Computed values

When Nb3HfC4 (Pm-3m) is calculated with r²SCAN, harmonic, the highest r2SCAN phonon frequency is 728 cm-1, the lowest cell-doubling phonon frequency (r2SCAN, negative if imaginary) is 32 cm-1, the ratio of the frequencies just above and just below the lowest phonon gap in r2SCAN (1 for a gapless spectrum) is 2.05 and the harmonic vibrational heat capacity per unit volume at 298 K calculated with r2SCAN is 2.683 MJ/(m³·K).
When Li2ScPaSe4 (P2/m) is calculated with DFT-r2SCAN, the Sc spin moment magnitude (with SOC) is 0.23 Bohr magnetons and the Pa spin moment magnitude (with SOC) is 1.02 Bohr magnetons.